Calculated properties

C₁₄H₁₄MnN₂O₅S₂ [C2/c] | r2SCAN+rVV10 shifted to the HSE06 gap | absorption threshold for vertical transitions at α = 1 μm⁻¹ 3.62 eV | theoretical energy difference ΔE (absorption onset minus band gap) 0.29 eV | absorption threshold for vertical transitions at α = 10 μm⁻¹ 5.08 eV | direct contribution to the absorption coefficient at 589 nm 0.00 per μm | η_max of an ideal 0.5 μm thick solar cell (direct transitions only) 0.7 %
Fr2RbZrOF5 [I4mm] | r2SCAN shifted to the HSE06 gap | absorption threshold for vertical transitions at α = 1 μm⁻¹ 6.30 eV | theoretical energy difference ΔE (absorption onset minus band gap) 0.32 eV | absorption threshold for vertical transitions at α = 10 μm⁻¹ 7.37 eV | direct contribution to the absorption coefficient at 589 nm 0.00 per μm | η_max of an ideal 0.5 μm thick solar cell (direct transitions only) 0.0 %
GeO₂ [Cc] | r2SCAN shifted to the HSE06 gap | absorption threshold for vertical transitions at α = 1 μm⁻¹ 6.06 eV | theoretical energy difference ΔE (absorption onset minus band gap) 0.51 eV | absorption threshold for vertical transitions at α = 10 μm⁻¹ 6.42 eV | direct contribution to the absorption coefficient at 589 nm 0.00 per μm | η_max of an ideal 0.5 μm thick solar cell (direct transitions only) 0.0 %
Li₂U₄W₄O₂₅ [C2/c] | r2SCAN shifted to the HSE06 gap with spin–orbit coupling | absorption threshold for vertical transitions at α = 1 μm⁻¹ 3.66 eV | theoretical energy difference ΔE (absorption onset minus band gap) 0.15 eV | absorption threshold for vertical transitions at α = 10 μm⁻¹ 4.17 eV | direct contribution to the absorption coefficient at 589 nm 0.00 per μm | η_max of an ideal 0.5 μm thick solar cell (direct transitions only) 0.7 %
Tl₂BaNb₂O₇ [C2/m] | r2SCAN+rVV10 shifted to the HSE06 gap | absorption threshold for vertical transitions at α = 1 μm⁻¹ 4.06 eV | theoretical energy difference ΔE (absorption onset minus band gap) 1.45 eV | absorption threshold for vertical transitions at α = 10 μm⁻¹ 4.40 eV | direct contribution to the absorption coefficient at 589 nm 0.00 per μm | η_max of an ideal 0.5 μm thick solar cell (direct transitions only) 0.1 %
Zn₂Ta₂O₇ [C2/c] | r2SCAN shifted to the HSE06 gap | absorption threshold for vertical transitions at α = 1 μm⁻¹ 5.68 eV | theoretical energy difference ΔE (absorption onset minus band gap) 0.23 eV | absorption threshold for vertical transitions at α = 10 μm⁻¹ 5.83 eV | direct contribution to the absorption coefficient at 589 nm 0.00 per μm | η_max of an ideal 0.5 μm thick solar cell (direct transitions only) 0.0 %
Cs₃Ho₃NpS₈ [R3̄m] | r2SCAN+rVV10 shifted to the HSE06 gap (remark: 4f levels left out) | absorption threshold for vertical transitions at α = 1 μm⁻¹ 2.96 eV | theoretical energy difference ΔE (absorption onset minus band gap) 0.13 eV | absorption threshold for vertical transitions at α = 10 μm⁻¹ 3.87 eV | direct contribution to the absorption coefficient at 589 nm 0.00 per μm | η_max of an ideal 0.5 μm thick solar cell (direct transitions only) 4.2 %
Ag₃PoF₇ [Cm] | r2SCAN shifted to the HSE06 gap | absorption threshold for vertical transitions at α = 1 μm⁻¹ 4.00 eV | theoretical energy difference ΔE (absorption onset minus band gap) 0.05 eV | absorption threshold for vertical transitions at α = 10 μm⁻¹ 4.43 eV | direct contribution to the absorption coefficient at 589 nm 0.00 per μm | η_max of an ideal 0.5 μm thick solar cell (direct transitions only) 0.0 %
RbGd₃F₁₀ [P6₃mc] | r2SCAN shifted to the HSE06 gap | absorption threshold for vertical transitions at α = 1 μm⁻¹ 9.30 eV | theoretical energy difference ΔE (absorption onset minus band gap) 0.10 eV | absorption threshold for vertical transitions at α = 10 μm⁻¹ 9.46 eV | direct contribution to the absorption coefficient at 589 nm 0.00 per μm | η_max of an ideal 0.5 μm thick solar cell (direct transitions only) 0.0 %
C₂₄H₃₂N₄O₆ [P1̄] | r2SCAN+rVV10 shifted to the HSE06 gap | absorption threshold for vertical transitions at α = 1 μm⁻¹ 4.95 eV | theoretical energy difference ΔE (absorption onset minus band gap) 0.63 eV | absorption threshold for vertical transitions at α = 10 μm⁻¹ 5.05 eV | direct contribution to the absorption coefficient at 589 nm 0.00 per μm | η_max of an ideal 0.5 μm thick solar cell (direct transitions only) 0.0 %
CsNaAgBr₃ [P2₁/m] | r2SCAN+rVV10 shifted to the HSE06 gap | absorption threshold for vertical transitions at α = 1 μm⁻¹ 3.77 eV | theoretical energy difference ΔE (absorption onset minus band gap) 0.03 eV | absorption threshold for vertical transitions at α = 10 μm⁻¹ 4.21 eV | direct contribution to the absorption coefficient at 589 nm 0.00 per μm | η_max of an ideal 0.5 μm thick solar cell (direct transitions only) 0.4 %
Rb₂ZrF₆ [P3̄m1] | r2SCAN shifted to the HSE06 gap | absorption threshold for vertical transitions at α = 1 μm⁻¹ 9.26 eV | theoretical energy difference ΔE (absorption onset minus band gap) 0.12 eV | absorption threshold for vertical transitions at α = 10 μm⁻¹ 9.34 eV | direct contribution to the absorption coefficient at 589 nm 0.00 per μm | η_max of an ideal 0.5 μm thick solar cell (direct transitions only) 0.0 %